Q: What does MS1 give for CS2 (No. 64) (under an applied pressure of 1 GPa)?
A: The calculated lowest direct band-gap energy E_dir is 3.268 eV.

Task: estimate the PBEsol+DMFT result for neutral Ti on the Zr site (Ti_Zr) in Zr-Ti-Zn compound ZrTiZn4 (No. 216) (supercell of 24 atoms).
Answer: largest paramagnetic-state d-shell local moment at long times 1.026 μ_B and max. d-shell μ_inst 1.939 μ_B

Task: estimate the r²SCAN+rVV10 with HSE06 band edges result for matlockite-type PbBrF (001) on cubic ZnGa2O4 (100).
Answer: band offset VBM(PbBrF) − VBM(ZnGa2O4) 1.22 eV and band offset CBM(PbBrF) − CBM(ZnGa2O4) 0.0615 eV

Task: estimate the DFT-LDA result for the Nb-Ir compound NbIr (No. 123).
Answer: lowest optical-branch frequency at the BZ center (negative for an imaginary mode) 153.5 cm-1

Task: estimate the r²SCAN+U result for lanthanum chromium iridium oxide (LaCrIrO6) (No. 163).
Answer: conduction-band density-of-states effective mass 5.1 m0, effective density of states in the conduction band at 300 K 2.9e+20 per cm³, energy separation to the next conduction band of the same spin 0.24 eV, hole mass 2.0 m0, DOS effective mass m*_DOS (holes) 3.0 m0 and NV (300 K) 1.3e+20 per cm³

Task: estimate the r²SCAN result for NdMoO4Br (P-1).
Answer: K0 54 GPa

Task: estimate the r²SCAN result for gold indium germanide (Au8In2Ge) (No. 71).
Answer: enthalpy of formation -0.04 eV atom⁻¹

Task: estimate the r²SCAN result for tantalum gold carbide (Ta4AuC3) (No. 194).
Answer: modulus of rigidity (G) 122 GPa, Young's modulus 317 GPa, Poisson's ratio 0.31, crystallographic density Dx 15.4 g/cc and bulk modulus 271 GPa

Q: What does r²SCAN give for zirconium titanium indium oxide (Zr2TiInO) (No. 123)?
A: The site-resolved magnetic moment (Zr) is 0.17 μ_B and the site-resolved magnetic moment (Ti) is 0.08 μ_B.

Q: What does r²SCAN give for SnGe3C2 (No. 8) (under an applied pressure of 4 GPa)?
A: The lowest optical-branch frequency at the BZ center (negative for an imaginary mode) is 74.58 cm-1.

Task: estimate the r²SCAN result for a dilute Pt solute in Hf3AlC (Cmcm).
Answer: enthalpy of dissolution per Pt atom -2.30 eV, Pt solution enthalpy at saturation 0.31 eV and relaxation volume of the Pt solute -1.7 Å³

Q: What does HSE06 + SOC give for electrons in SrCaSn2Te4 (P2/m)?
A: The Seebeck coefficient S at T = 300 K and doping concentration 1e+18 cm⁻³ is -344 uV/K, the Seebeck coefficient S at T = 300 K and doping concentration 1e+19 cm⁻³ is -166 uV/K, the Seebeck coefficient S at T = 300 K and doping concentration 1e+20 cm⁻³ is -72 uV/K and the Seebeck coefficient S at T = 300 K and doping concentration 1e+21 cm⁻³ is -37 uV/K.

Q: What does r²SCAN give for calcium nickel antimonide (Ca2Ni5Sb3) (No. 36)?
A: The Fermi-level density of states g(EF) in the presence of SOC is 0.52 per eV per atom.

Task: estimate the MACE-MPA-0 (machine-learned potential) result for the Sr-Cu-Ag compound SrCu2Ag3 (No. 160).
Answer: enthalpy of formation 0.01 eV atom⁻¹

Q: What does r²SCAN+rVV10 give for CaZr3S6 (C2/m)?
A: The crystallographic density Dx is 3.71 g/cc, the energy above the convex hull of competing phases is 6 meV per atom, the energy of cohesion is 5.84 eV atom⁻¹ and the electronic DOS g(EF) is 0.38 per eV per atom.

Task: estimate the HSE12s result for the (100) surface plane of rubidium calcium tin selenide (Rb2CaSn2Se4) (No. 12) (t_film = 7.7 Å).
Answer: E_vac − E_VBM 4.91 eV

Q: What does r²SCAN + SOC give for p-type transport in C3H8CaNO7P (No. 4) (remark: The holes are so heavy that they may hop rather than move in bands, which the calculation assumes)?
A: The maximum S²σ/τ at 300 K is 6.4 ×10¹⁰ W/(m K² s), the maximum S²σ/τ at 600 K is 5.5 ×10¹⁰ W/(m K² s) and the maximum S²σ/τ at 900 K is 4.8 ×10¹⁰ W/(m K² s).

Q: What does HSE06+D3 give for IrNO2F6 (Cmmm)?
A: The cell parameter a is 7.041 Å, the unit-cell parameter b is 6.776 Å, the length of lattice vector c is 5.710 Å, the crystallographic density Dx is 4.294 g/cc and the avg. NN distance rNN is 1.655 Å.

Task: estimate the r²SCAN with HSE06's shift result for amorphous Zr81Y19 oxynitride with 36% N (remark: a learned potential made the glass).
Answer: calculated band gap energy by the Tauc method 3.265 eV and refractive index at a wavelength of 633 nm 2.442

Task: estimate the r²SCAN result for the (110) surface plane of strontium oxide (SrO2) (No. 15) (terminated by O over Sr, from the bulk band edges).
Answer: E_vac − E_VBM 5.27 eV

Task: estimate the r²SCAN+rVV10 result for uranium vanadium selenide (UV2Se6) (No. 12).
Answer: ⟨q_Bader⟩(U) 1.94 e, ⟨q_Bader⟩(V) 1.42 e and ⟨q_Bader⟩(Se) -0.79 e

Task: estimate the r²SCAN result for pyrochlore Pt2Nd2O7.
Answer: average energy of the polar longitudinal-optic modes 40 meV

Task: estimate the r²SCAN shifted to the HSE06 gap result for SnSr2S3F2 (No. 62).
Answer: photon energy hν at the 1 per micron onset of direct absorption 3.24 eV, calculated absorption onset relative to the band gap 0.04 eV, photon energy hν at the 10 per micron onset of direct absorption 4.18 eV, coefficient of direct absorption for 589 nm light 0.00 per μm and limiting efficiency of a 0.5-micrometre-thick solar cell based on the direct absorption spectrum 2.5 %

Task: estimate the r²SCAN + SOC result for the Fe-Co compound Fe3Co4 (No. 166).
Answer: magnetic anisotropy energy density -0.28 MJ/m³, E_MAE -0.020 meV per magnetic atom and spin-only saturation magnetization μ₀M_s 2.36 T

Q: What does r²SCAN give for indium iridium oxide (InIrO4) (No. 14)?
A: The crystallographic density Dx is 8.74 g/cc, the energy above the convex hull of competing phases is 24 meV per atom, the energy of cohesion is 4.70 eV atom⁻¹ and the electronic DOS g(EF) is 0.16 per eV per atom.

Task: estimate the r²SCAN+rVV10 result for radium strontium selenide (Ra5SrSe6) (No. 12).
Answer: Vzz(Sr) -0.162 ×10²¹ V/m², strontium electric field gradient (EFG) asymmetry parameter 0.08, Sr quadrupolar coupling magnitude 1.20 MHz and highest ν_NQR(Sr) 0.200 MHz

Task: estimate the r²SCAN+U+rVV10 result for thallium cobalt chloride (Tl3CoCl5) (No. 140) (remark: has imaginary modes; without LO-TO splitting).
Answer: maximum zone-center phonon frequency (no LO-TO splitting) 314 cm-1

Q: What does r²SCAN give for AgZn2GaO4 (I-42m)?
A: The volume is 12.6 Å³ per atom.

Q: What does r²SCAN give for lead yttrium silver fluoride (PbYAgF6) (No. 163)?
A: The enthalpy of formation is -3.00 eV atom⁻¹.

Q: What does r²SCAN+rVV10 give for C4H10K2O12P4Zn2 (No. 2)?
A: The K0 is 39 GPa.

Task: estimate the SevenNet-l3i5 (machine-learned potential) result for Sb4As2Se3 (No. 12) (remark: doubtful: it relaxed to a cell whose proportions differ from the given one's by over 8%).
Answer: GH 9.48 GPa, polycrystalline Young's modulus (Hill) 24.25 GPa, Poisson's ratio (Hill) 0.279, polycrystalline longitudinal sound velocity 2.416 km s⁻¹, polycrystalline transverse sound velocity 1.337 km s⁻¹ and Debye temperature from elastic constants 142.1 K

Q: What does r²SCAN give for ScGeTaO6 (No. 102)?
A: The largest electro-optic tensor element rij is 4.76 pm/V, the (n³r)_max is 52.0 pm/V and the largest n³r divided by the dielectric constant along the field is 2.51 pm/V.